First-principles data

BaCoO$_{8}$P$_{2}$ (space group #148) | r2SCAN+U and HSE06 | clamped-ion dielectric permittivity ε(∞): 4.24 | ionic dielectric constant ε$_{ion}$: 7.45 | refr. index: 2.06 | n$_{max}$ − n$_{min}$: 0.174 | below-bandgap Fresnel reflectance: 0.120 | electronic part of the polarisability (α$_{el}$): 18.0 Å³ per formula unit
AlMnOs (space group #129), -1% uniaxial strain along [100] | PBEsol | electronic density of states near the Fermi level (within about 0.2 eV): 0.873 states/eV per atom | E(ε) − E(0): 1.056 meV per atom | uniaxial stress (tension positive): -2.778 GPa
Ba(OH)Br (space group Pnma) | r2SCAN | mean net atomic charge of Ba from Bader analysis: 1.60 e | mean net atomic charge of O from Bader analysis: -1.33 e | mean net atomic charge of H from Bader analysis: 0.53 e | mean net atomic charge of Br from Bader analysis: -0.81 e
AsBa$_{3}$Na$_{3}$Sb$_{2}$ (space group #189), (10-10) slab, 14.4 Å film | HSE06 | calculated band-gap energy: 1.01 eV
Au$_{3}$Ca$_{2}$ (space group #127) | r2SCAN | reflectance (λ = 450 nm): 55 % | reflectance (λ = 550 nm): 56 % | reflectance (λ = 633 nm): 63 % | reflectance (λ = 650 nm): 64 %
AmLi$_{2}$O$_{4}$Si (space group #121) | r2SCAN shifted to the HSE06 gap | n(0): 1.92 | clamped-ion dielectric permittivity ε(∞): 3.67 | index of refraction n for 589 nm light: 2.01 | double refraction at long wavelengths: 0.013 | Δn(589 nm): 0.024 | photon energy hν at the 1 per micron onset of direct absorption: 2.81 eV
BiCoSb (space group #31) | r2SCAN | Bi quadrupolar coupling magnitude: 451 MHz | max. NQR freq. (Bi): 74.8 MHz | electric field gradient V$_{zz}$ at Sb: -21.1 ×10²¹ V/m² | (V$_{xx}$ − V$_{yy}$)/V$_{zz}$ at the Sb site: 0.09 | Sb quadrupolar coupling magnitude: 277 MHz | max. NQR freq. (Sb): 82.9 MHz
Si(111)/PdCoO$_{2}$ interface | r2SCAN | interfacial energy γ: -5.52 J/m^2
Cd3BeSe4 (space group P-43m) | r2SCAN+rVV10 and r2SCAN | elastic stiffness C11: 76.7 GPa | elastic stiffness C12: 51.3 GPa | elastic stiffness C44: 27.5 GPa
Al$_{3}$Cu$_{2}$HfNiZr$_{2}$ (space group #38) | r2SCAN | volume: 16.1 Å³/atom
Hf2N2S (space group Immm), Si on N's site | r2SCAN with HSE06 band edges (remark: further charges may be stable) | 300 K emission peak width (FWHM) for capture of a CBM electron by the 0 charge state: 0.42 eV
B$_{2}$MnRh$_{5}$ (space group #71) | r2SCAN | electric field gradient V$_{zz}$ at Mn: 1.53 ×10²¹ V/m² | (V$_{xx}$ − V$_{yy}$)/V$_{zz}$ at the Mn site: 0.59 | Mn quadrupolar coupling magnitude: 12.2 MHz | max. NQR freq. (Mn): 3.46 MHz | electric field gradient V$_{zz}$ at B: -0.41 ×10²¹ V/m² | (V$_{xx}$ − V$_{yy}$)/V$_{zz}$ at the B site: 0.22
hafnium oxide (space group #29), vacancy–Ti defect pair (V$_\text{Hf}$–Ti$_\text{Hf}$) | PBE0 (remark: Ti_Hf–v_Hf(-4) may not be converged; Ti_Hf–v_Hf(-5) may not be converged; Ti_Hf–v_Hf can rearrange into a lower defect) | trap level E$_{t}$ − E$_{v}$ (4-/5-): 5.06 eV
LaMnC2 (space group Amm2) | r2SCAN | total magnetic moment per atom: 0.58 Bohr magnetons per atom
Cr3Si-type trimolybdenum silicide, -1.5% biaxial strain in the (001) plane | PBEsol (remark: doubtful) | electronic density of states near the Fermi level (within about 0.2 eV): 0.486 states/eV per atom
Au$_{2}$Cu$_{3}$Ni$_{4}$ (space group #12) | HSE06 | electronic density of states near the Fermi level (within about 0.4 eV): 0.272 states/eV per atom | DOS spin polarization near E$_{F}$: -20.54 % | largest atomic spin magnetic moment: 0.979 μ_B
F$_{6}$SnTl$_{2}$V (space group #59) | r2SCAN+U | energy above the convex hull: 90 meV per atom | crystallographic density D$_{x}$: 6.32 g/cm3 | DFT+SOC formation energy: -2.327 eV atom⁻¹
CsH3P2O6 (space group P-1) | r2SCAN | ω$_{LO}$,max: 2920 cm-1
GaLaPd$_{4}$ (space group #65) | r2SCAN | ΔE$_{f}$: -0.83 eV atom⁻¹
Hf2SnS6 (space group P-3m1) | HSE06+D3 | calculated lowest direct bandgap: 2.624 eV
ordered Cd$_{0.5}$Zn$_{0.5}$Te$_{0.25}$Se$_{0.75}$ (space group #5) | Boltzmann equation in r2SCAN+rVV10 | off-diagonal share of the lattice thermal conductivity at room temperature from r2SCAN Boltzmann transport: 2.13 % | lattice thermal conductivity anisotropy ratio κ$_{max}$/κ$_{min}$ at room temperature (BTE, r2SCAN): 1.07 | κ$_{lat}$ along the lowest-conductivity axis (T = 300 K, BTE, r²SCAN): 4.64 W/m-K | average frequency-normalised phonon linewidth at room temperature (Boltzmann transport, r2SCAN): 1.85 % | average lattice thermal conductivity at room temperature from the Boltzmann transport equation with r2SCAN: 4.78 W/m-K
ordered Hg$_{0.5}$Zn$_{0.5}$S (space group #31) | Stillinger-Weber (force field) | modulus of rigidity (Hill average): 22.98 GPa | Young's modulus (Voigt–Reuss–Hill average): 62.49 GPa | Hill-averaged Poisson ratio: 0.359 | polycrystalline P-wave velocity: 4.131 km s⁻¹ | S-wave velocity of the polycrystalline material: 1.935 km s⁻¹ | Debye temperature (elastic): 230.3 K
P-6m2 LiPd(10-10) on P41212 SiO2(100) | r2SCAN+rVV10 with HSE06 band edges (remark: this method failed a lab check: a barrier's change between two metals on one substrate) | electron injection barrier: 3.02 eV | hole injection barrier: 4.53 eV
O$_{9}$V$_{2}$Zn$_{4}$ (space group #4) | r2SCAN with HSE06 band edges | p-type limit of E$_{F}$ − E$_{V}$: 1.49 eV